DFT results

formula	symmetry	method	result
CsLiH2	Fd-3m	DFT-r2SCAN	cell volume 595.8 Å³; number of atoms in the cell 32
monoclinic CuF2	-	DFT-PBEsol	cell volume (Z = 2) 69.18 Å³; volume per atom 11.53 Å³
K2AsF5	Cmcm	DFT-r2SCAN	cell volume 500.8 Å³; number of formula units Z 4; volume per atom 15.65 Å³
La3Pb7	Cmmm	DFT-r2SCAN	cell volume (20 atoms) 617.0 Å³
TaTiSi2	R-3m	DFT-PBEsol	cell volume (hexagonal axes, 12 atoms) 195.7 Å³
L12 Cu3Al	-	EAM (force field)	cell volume (4 atoms) 53.04 Å³
Pd12Au3Sb	P4/mmm	DFT-r2SCAN	cell volume 251.0 Å³; number of formula units Z 1
Hf2Pt2ZnHg	C2/m	TM	cell volume 210.6 Å³; number of atoms in the cell 12
ZrAgIn2	P4/mmm	DFT-PBEsol	cell volume 80.67 Å³; number of formula units Z 1
Mg3Sb2O8	R-3m	DFT-PBEsol	cell volume (hexagonal axes, 39 atoms) 466.9 Å³
rocksalt NaBr	Fm-3m	DFT-r2SCAN	cell volume (8 atoms) 207.7 Å³
Au4Ge	P4/nbm	PBEsol+SOC	cell volume (10 atoms) 180.2 Å³
Sn3Pb2Si3	P3m1	MS2	cell volume 243.5 Å³; number of atoms in the cell 8; volume per atom 30.44 Å³
Pt3Cd	Pm-3m	DFT-PBEsol	cell volume 63.10 Å³; number of formula units Z 1
LaAlGe	P6/mmm	MS2	cell volume (Z = 2) 143.7 Å³
Fe2UO6	P42/mnm	r²SCAN+U	cell volume (Z = 2) 212.2 Å³
PbHgSe2	P-6m2	PBE+D3(BJ)	cell volume 270.2 Å³; number of formula units Z 2
Mg3Zn5Te8	Cm	r²SCAN+D3(BJ)-ATM	cell volume 962.9 Å³; number of formula units Z 2
stibnite Sb2S3	Pnma	rev-vdW-DF2	cell volume 489.4 Å³; number of formula units Z 4
CaMgF4	P4/mmm	AM05	cell volume 70.62 Å³; number of formula units Z 1
SrTaO2N	Pmn21	DFT-r2SCAN	cell volume (Z = 4) 262.4 Å³; volume per atom 13.12 Å³
Ti2PdCu	P4/mmm	AM05	cell volume (4 atoms) 58.47 Å³
Na3Au3Bi2	R-3m	r²SCAN+rVV10	cell volume (hexagonal axes) 602.2 Å³; number of formula units Z 3
NdPdAs	P63/mmc	DFT-r2SCAN	cell volume 128.8 Å³; number of formula units Z 2
double perovskite Cs2NaBiCl6	-	DFT-PBEsol	cell volume (40 atoms) 1261 Å³
OsGe2	C2/m	DFT-PBE	cell volume (Z = 4) 192.8 Å³
TiMoNiAl	F-43m	DFT-PBEsol	cell volume 220.0 Å³; number of formula units Z 4
CrZrTaC3	Imm2	r²SCAN+rVV10	cell volume (12 atoms) 134.0 Å³
WReS4	P21/m	rev-vdW-DF2	cell volume 219.7 Å³; number of formula units Z 2; volume per atom 18.31 Å³
MgHfZrIn	P2/m	DFT-HSE06	cell volume 86.34 Å³; number of formula units Z 1; volume per atom 21.59 Å³
trigonal Mg3As2	-	DFT-r2SCAN	cell volume 105.5 Å³; number of formula units Z 1
rock-salt SrO	Fm-3m	DFT-PBEsol	cell volume (8 atoms) 134.4 Å³